Task: estimate the r2SCAN+rVV10 result for TlBa<sub>2</sub>LaSe<sub>4</sub> (P2/m).
Answer: formation energy per atom -2.0 eV atom⁻¹